| compound | symmetry | method | remark | result |
|---|---|---|---|---|
| Sr2PdAlGa2 | P-6m2 | PET-OMat-S (machine-learned potential) | - | unit cell volume (Z = 1) 156.4 Å³; volume per atom 26.07 Å³ |
| A15 Ta3Sb | - | PBE | - | unit cell volume 148.8 Å³; number of atoms in the cell 8 |
| MgZn2O3 | P-3m1, trigonal | rigid-ion Morse (force field) | - | volume of the unit cell (6 atoms) 55.24 Å³; volume per atom 9.207 Å³ |
| YSc2N3 | P-3m1 | r2SCAN | - | cell volume V 74.70 Å³; number of atoms in the cell 6; volume per atom 12.45 Å³ |
| GaAlIn2B2As6 | P1, triclinic | PBEsol | - | conventional cell volume 249.4 Å³; number of formula units Z 1; volume per atom 20.78 Å³ |
| Rh2Fe3Mn4 | P-3m1, trigonal | r2SCAN | - | unit-cell volume (Z = 2) 240.8 Å³; volume per atom 13.38 Å³ |
| BiInLi2Te4 | P2/m, monoclinic | r2SCAN | - | cell volume 229.4 Å³; number of atoms in the cell 8 |
| BeBaSi2O6 | P21, monoclinic | r2SCAN | - | unit cell volume 241.0 Å³; number of formula units Z 2 |
| FeNi | Pmma, orthorhombic | EAM (force field) | doubtful | conventional cell volume 43.08 Å³; number of formula units Z 2; volume per atom 10.77 Å³ |
| PbMgSn2S4 | Cmmm | LDA | - | unit cell volume 359.5 Å³; number of atoms in the cell 16 |
| TiSiC2 | P63mc, hexagonal | rev-vdW-DF2 | - | conventional cell volume 93.88 Å³; number of formula units Z 2; volume per atom 11.74 Å³ |
| MgCaP | I4/mmm, tetragonal | r2SCAN | - | volume of the unit cell 254.7 Å³; number of atoms in the cell 12 |